Calculated properties

- TlSr2SbO6 (P21/c): r2SCAN shifted to the HSE06 gap calculated onset above band gap 0.46 eV, onset of direct absorption at 10 per μm 3.18 eV, direct absorption at 589 nm 0.00 per μm, efficiency of an ideal solar cell 0.5 μm thick by direct absorption 5.7 %
- Na3Ba3SbAs2 (P-62m): r2SCAN+rVV10 shifted to the HSE06 gap calculated onset above band gap 0.11 eV, onset of direct absorption at 10 per μm 2.29 eV, direct absorption at 589 nm 5.5 per μm, efficiency of an ideal solar cell 0.5 μm thick by direct absorption 28.1 %
- BiInMoO6 (P-31c): r2SCAN shifted to the HSE06 gap calculated onset above band gap 0.86 eV, onset of direct absorption at 10 per μm 2.74 eV, direct absorption at 589 nm 0.15 per μm, efficiency of an ideal solar cell 0.5 μm thick by direct absorption 9.1 %
- NaCu3Te2 (R-3m): r2SCAN shifted to the HSE06 gap calculated onset above band gap 0.06 eV, onset of direct absorption at 10 per μm 2.26 eV, direct absorption at 589 nm 6.5 per μm, efficiency of an ideal solar cell 0.5 μm thick by direct absorption 28.7 %
- Na4Bi3InS8 (R-3m): r2SCAN shifted to the HSE06 gap calculated onset above band gap 0.75 eV, onset of direct absorption at 10 per μm 2.87 eV, direct absorption at 589 nm 0.00 per μm, efficiency of an ideal solar cell 0.5 μm thick by direct absorption 5.4 %
- TlBi2NiO6 (R3): r2SCAN+U shifted to the HSE06 gap calculated onset above band gap 0.35 eV, onset of direct absorption at 10 per μm 1.23 eV, direct absorption at 589 nm 6.9 per μm, efficiency of an ideal solar cell 0.5 μm thick by direct absorption 18.8 %
- RaMnCl5 (Cc): r2SCAN+U+rVV10 shifted to the HSE06 gap calculated onset above band gap 0.08 eV, onset of direct absorption at 10 per μm 2.92 eV, direct absorption at 589 nm 0.00 per μm, efficiency of an ideal solar cell 0.5 μm thick by direct absorption 11.4 %
- Na3ScAs2Se6 (C2/m): r2SCAN shifted to the HSE06 gap calculated onset above band gap 0.28 eV, onset of direct absorption at 10 per μm 2.37 eV, direct absorption at 589 nm 0.00 per μm, efficiency of an ideal solar cell 0.5 μm thick by direct absorption 13.5 %
- C32H32N2O4S4 (P-1): r2SCAN+rVV10 shifted to the HSE06 gap calculated onset above band gap 0.03 eV, onset of direct absorption at 10 per μm 1.85 eV, efficiency of an ideal solar cell 0.5 μm thick by direct absorption 20.8 %
- PbGeTe2 (R-3m): r2SCAN+rVV10 shifted to the HSE06 gap calculated onset above band gap 0.12 eV, onset of direct absorption at 10 per μm 1.30 eV, direct absorption at 589 nm 170 per μm, efficiency of an ideal solar cell 0.5 μm thick by direct absorption 27.1 %
- Tl3MnSb2S6 (P-1): r2SCAN shifted to the HSE06 gap calculated onset above band gap 0.27 eV, onset of direct absorption at 10 per μm 1.97 eV, direct absorption at 589 nm 16 per μm, efficiency of an ideal solar cell 0.5 μm thick by direct absorption 13.3 %
- Cd2SnAs4 (Pnma): r2SCAN+rVV10 shifted to the HSE06 gap calculated onset above band gap 0.12 eV, onset of direct absorption at 10 per μm 1.55 eV, direct absorption at 589 nm 19 per μm, efficiency of an ideal solar cell 0.5 μm thick by direct absorption 21.6 %
- Cs3TlCe2S6 (C2/m): r2SCAN+rVV10 shifted to the HSE06 gap calculated onset above band gap 0.28 eV, onset of direct absorption at 10 per μm 2.24 eV, direct absorption at 589 nm 6.4 per μm, efficiency of an ideal solar cell 0.5 μm thick by direct absorption 24.2 %
- AgScSnS4 (Imma): r2SCAN shifted to the HSE06 gap calculated onset above band gap 0.12 eV, onset of direct absorption at 10 per μm 2.63 eV, direct absorption at 589 nm 4.4 per μm, efficiency of an ideal solar cell 0.5 μm thick by direct absorption 26.3 %
- Cs2Cd2SnTe4 (C2/m): r2SCAN+rVV10 shifted to the HSE06 gap calculated onset above band gap 0.47 eV, onset of direct absorption at 10 per μm 2.71 eV, direct absorption at 589 nm 1.6 per μm, efficiency of an ideal solar cell 0.5 μm thick by direct absorption 16.9 %
- Zn2AsBr (I-42d): r2SCAN+rVV10 shifted to the HSE06 gap calculated onset above band gap 0.14 eV, onset of direct absorption at 10 per μm 3.35 eV, direct absorption at 589 nm 0.00 per μm, efficiency of an ideal solar cell 0.5 μm thick by direct absorption 14.4 %
- SrGa2P2 (P21/c): r2SCAN shifted to the HSE06 gap calculated onset above band gap 0.33 eV, onset of direct absorption at 10 per μm 2.39 eV, direct absorption at 589 nm 1.9 per μm, efficiency of an ideal solar cell 0.5 μm thick by direct absorption 18.1 %
- Na3TmBi2Se6 (C2/m): r2SCAN+rVV10 shifted to the HSE06 gap (remark: 4f levels left out) calculated onset above band gap 0.54 eV, onset of direct absorption at 10 per μm 2.95 eV, direct absorption at 589 nm 0.00 per μm, efficiency of an ideal solar cell 0.5 μm thick by direct absorption 5.7 %
- AcFePtO6 (P312): r2SCAN+U shifted to the HSE06 gap calculated onset above band gap 0.02 eV, onset of direct absorption at 10 per μm 1.88 eV, direct absorption at 589 nm 32 per μm, efficiency of an ideal solar cell 0.5 μm thick by direct absorption 28.4 %
- CdAlSbTe (R3m): r2SCAN+rVV10 shifted to the HSE06 gap calculated onset above band gap 0.09 eV, onset of direct absorption at 10 per μm 2.74 eV, direct absorption at 589 nm 2.9 per μm, efficiency of an ideal solar cell 0.5 μm thick by direct absorption 24.2 %
- LiAuIn2Se4 (I-42m): r2SCAN+rVV10 shifted to the HSE06 gap calculated onset above band gap 0.05 eV, onset of direct absorption at 10 per μm 2.38 eV, direct absorption at 589 nm 7.2 per μm, efficiency of an ideal solar cell 0.5 μm thick by direct absorption 31.3 %
- Na3MnNp2N6 (C2/m): r2SCAN shifted to the HSE06 gap calculated onset above band gap 0.44 eV, onset of direct absorption at 10 per μm 2.76 eV, direct absorption at 589 nm 0.045 per μm, efficiency of an ideal solar cell 0.5 μm thick by direct absorption 12.6 %
- Na3Ag3As2 (R-3m): r2SCAN shifted to the HSE06 gap calculated onset above band gap 0.26 eV, onset of direct absorption at 10 per μm 1.58 eV, direct absorption at 589 nm 43 per μm, efficiency of an ideal solar cell 0.5 μm thick by direct absorption 20.1 %
- Ba2MnNpS6 (C2/m): r2SCAN shifted to the HSE06 gap calculated onset above band gap 0.15 eV, onset of direct absorption at 10 per μm 0.76 eV, direct absorption at 589 nm 32 per μm, efficiency of an ideal solar cell 0.5 μm thick by direct absorption 5.3 %